Simulation summary

| formula | symmetry | functional | result |
|---|---|---|---|
| tetragonal Hg<sub>4</sub>Mg<sub>3</sub>Sn | P4/mmm, No. 123 | r²SCAN | unit cell volume (Z = 1) 175.0 Å³ |
| rhombohedral F<sub>48</sub>GaIr<sub>7</sub>Mg<sub>8</sub> | R-3, No. 148 | r²SCAN | volume of the unit cell (hexagonal axes, Z = 3) 2385 Å³ |
| orthorhombic CoErGa | Pnma, No. 62 | r²SCAN | unit-cell volume (Z = 4) 210.2 Å³ |
| monoclinic CuTe<sub>2</sub>Y | Cm, No. 8 | r²SCAN | unit cell volume 225.7 Å³; number of atoms in the cell 8 |
| orthorhombic Al<sub>3</sub>Fe<sub>6</sub>HfZr<sub>2</sub> | Immm, No. 71 | PBEsol | unit cell volume (24 atoms) 319.0 Å³; volume per atom 13.29 Å³ |
| Zr3Ge | I-4 | r²SCAN | unit cell volume (32 atoms) 677.1 Å³ |
| monoclinic ordered HgS<sub>0.25</sub>Te<sub>0.75</sub> | Cm, No. 8 | optB88-vdW | volume of the conventional unit cell (16 atoms) 521.5 Å³ |
| rhombohedral ordered GeS<sub>0.75</sub>Te<sub>0.25</sub> | R-3m, No. 166 | r²SCAN | volume of the unit cell (hexagonal axes) 511.2 Å³; number of atoms in the cell 24; volume per atom 21.30 Å³ |
| YAgTe2 | P-421m | MACE-MPA-0 (machine-learned potential) | volume of the conventional unit cell 239.4 Å³; number of atoms in the cell 8 |
| Th3UO8 | Cmmm | r²SCAN | unit cell volume 345.6 Å³; number of atoms in the cell 24; volume per atom 14.40 Å³ |
| monoclinic Co<sub>2</sub>Pt<sub>4</sub>Rh<sub>3</sub> | C2/m, No. 12 | r²SCAN | volume of the unit cell 253.8 Å³; number of atoms in the cell 18 |
| antifluorite Cl<sub>6</sub>K<sub>2</sub>Pt | - | r²SCAN+rVV10 | volume of the conventional unit cell 901.1 Å³; number of atoms in the cell 36 |
| tetragonal Bi<sub>4</sub>O<sub>12</sub>Ti<sub>3</sub> | - | r²SCAN | cell volume 475.8 Å³; number of formula units Z 2 |
| In4SnSe4 | Pa-3 | r²SCAN+rVV10 | cell volume (72 atoms) 2084 Å³ |
| monoclinic Ag<sub>5</sub>Si<sub>2</sub>Te<sub>7</sub> | C2, No. 5 | r²SCAN+rVV10 | unit-cell volume 834.7 Å³; number of atoms in the cell 28; volume per atom 29.81 Å³ |
| triclinic AgF<sub>6</sub>HSr | P-1, No. 2 | r²SCAN | cell volume (Z = 1) 120.1 Å³ |
| Na3Hg6Sn4F23 | P1 | r²SCAN | unit cell volume (Z = 1) 618.5 Å³ |
| tetragonal GeSiV<sub>2</sub>Zr<sub>2</sub> | P4mm, No. 99 | PBE | unit cell volume (6 atoms) 100.3 Å³; volume per atom 16.72 Å³ |
| monoclinic B<sub>4</sub>InN<sub>3</sub>P<sub>2</sub> | Cm, No. 8 | r²SCAN | unit cell volume (Z = 2) 207.5 Å³ |
| cubic Mo<sub>3</sub>Rh | Pm-3n, No. 223 | r²SCAN | unit cell volume 122.1 Å³; number of atoms in the cell 8 |
| Bi-V | - | PBEsol | unit cell volume 60.36 Å³; number of atoms in the cell 2 |
| Ga2GeTe | I-42d | PBEsol | volume of the conventional unit cell (16 atoms) 420.2 Å³ |
| monoclinic BaTe<sub>6</sub>WY<sub>2</sub> | Cm, No. 8 | r²SCAN | cell volume V 2255 Å³; number of formula units Z 6 |
| monoclinic SeTeZn<sub>2</sub> | Cm, No. 8 | Stillinger-Weber (force field) | volume of the unit cell 410.3 Å³; number of formula units Z 4 |
| rhombohedral Co<sub>3</sub>Ru<sub>2</sub>Si<sub>10</sub> | R-3m, No. 166 | AM05 | unit cell volume (hexagonal axes) 603.8 Å³; number of atoms in the cell 45 |
| Cu2ZnSiSe4 | Pmn21 | r²SCAN | unit cell volume (Z = 2) 338.1 Å³ |
| tetragonal AlV<sub>2</sub>Zn | P4/mmm, No. 123 | PBE | unit cell volume (Z = 1) 55.98 Å³ |
| cubic MnO<sub>4</sub>Ti<sub>2</sub> | Fd-3m, No. 227 | r²SCAN | conventional cell volume 625.0 Å³; number of atoms in the cell 56; volume per atom 11.16 Å³ |
| Pb5HgS3Te3 | P3m1 | r²SCAN | volume of the unit cell 458.2 Å³; number of formula units Z 1 |
| hexagonal Hf<sub>5</sub>Ir<sub>3</sub> | P6<sub>1</sub>22, No. 178 | r²SCAN | cell volume V 910.1 Å³; number of formula units Z 6 |
| BaMg2As2O8 | R-3 | PET-OMat-S+D3(BJ) (machine-learned potential) | unit cell volume (hexagonal axes, 39 atoms) 512.3 Å³; volume per atom 13.13 Å³ |
| cubic ordered Ta<sub>0.25</sub>Nb<sub>0.75</sub> | Fm-3m, No. 225 | PBE | volume of the conventional unit cell 290.3 Å³; number of atoms in the cell 16; volume per atom 18.14 Å³ |